Calculated properties

Crystal & Symmetry & System & Method & Remark & Result \\
\hline
ReAg3Cl2F6 & C2/m & - & r2SCAN shifted to the HSE06 gap & - & static index of refraction (electronic only) 1.94; ion-clamped dielectric constant 3.75; real part of the complex refractive index at 589 nm 1.96; long-wavelength Δn 0.233; birefringence value (Δn) at λ = 589 nm 0.621; photon energy at which the direct absorption coefficient reaches 1 μm⁻¹ 1.48 eV \\
Sr6(BP4O16)(PO4) & I-4c2 & - & DFT (r2SCAN) & - & mean Bader atomic volume of strontium 17.4 Å³; mean Bader atomic volume of boron 1.1 Å³; mean Bader atomic volume of phosphorus 2.8 Å³; mean Bader atomic volume of oxygen 16.2 Å³ \\
ZrLa2Se5 & Pnma & T = 600 K & r2SCAN+rVV10 & - & third- to second-order force ratio F_3/F_2 in percent at classical thermal displacements 22; percentage share of four-phonon interactions in the scattering of heat-conducting phonons 17; coherence contribution to lattice thermal conductivity in percent 34 \\
Zn2YBa & P4/mmm & - & DFT (r2SCAN) & - & N(E_F) 0.69 per eV per atom \\
(101) AlNi2Nd2 surface & Immm & top layer half a layer of Al, then Nd & DFT (r2SCAN) & - & mean in-plane tensile surface stress 1.2 N/m \\
Zn2Na2O3 & P2_1/c & electrons & HSE06 + SOC & - & maximum power factor divided by relaxation time at room temperature 2.3 ×10¹⁰ W/(m K² s); maximum power factor divided by relaxation time at 600 K 6.3 ×10¹⁰ W/(m K² s); maximum power factor divided by relaxation time at 900 K 12 ×10¹⁰ W/(m K² s) \\
Al4NP2Sb & P-4m2 & - & SOGGA & - & lowest q = 0 optical phonon frequency ν_opt (minus sign if imaginary) 50.68 1/cm \\
Cs5ClF4 & C2/m & - & hybrid DFT (HSE06) & - & theoretical lowest direct bandgap 6.68 eV; theoretical E_gap with SO coupling 6.66 eV \\
Sr3Pm2PuN6 & C2/m & - & DFT (r2SCAN) & - & Pu spin moment magnitude (with SOC, without 4f moments) 2.28 μ_B; N spin moment magnitude (with SOC, without 4f moments) 0.11 μ_B; net spin magnetic moment with spin-orbit coupling, excluding 4f moments 1.89 μB per formula unit \\
CrTi2 & I4/mmm & - & DFT (LDA) & - & mean density of states in a window of roughly ±0.2 eV centred on E_F 1.709 states/eV per atom; average v_F 2.512 10⁵ m/s \\
W2AlTlO8 & P-3m1 & - & DFT (r2SCAN) & - & ΔH_f -2.4 eV per atom \\
Al2Ir2NiCoV2 & P-4m2 & - & DFT (r2SCAN) & - & R at λ = 450 nm 55 %; R at λ = 550 nm 47 %; R at λ = 633 nm 46 %; R at λ = 650 nm 46 % \\
TaTiC & P-1 & - & DFT (r2SCAN) & - & theoretical VBM–CBM gap 0.0 eV \\
AgTlTe & Pnma & - & DFT (r2SCAN) & - & Debye temperature from elastic constants 128.1 K \\
InRhPr & P-62m & - & DFT (r2SCAN) & - & a-axis plasma energy 2.9 eV; ω_p (E ∥ c) 4.2 eV \\
W2Ta2O11 & C2 & - & DFT (r2SCAN) & has imaginary modes & largest imaginary phonon frequency -31 1/cm; max. phonon frequency 1019 1/cm; highest zone-centre LO frequency 1013 1/cm \\